Computed values

Al5AuTe8 (space group P-42m), 600 K by r2SCAN+rVV10 -> intragrain lattice thermal conductivity along a for a grain size of 100 nm 0.72 W/m-K, κ_L along b in a single 100 nm grain 0.72 W/m-K, grain-interior phonon thermal conductivity parallel to c at 100 nm grain size 0.25 W/m-K
ZnCaBaSb2 (space group Cmc2_1), 300 K by r2SCAN+rVV10 -> intragrain lattice thermal conductivity along a for a grain size of 100 nm 1.9 W/m-K, κ_L along b in a single 100 nm grain 1.3 W/m-K, grain-interior phonon thermal conductivity parallel to c at 100 nm grain size 1.2 W/m-K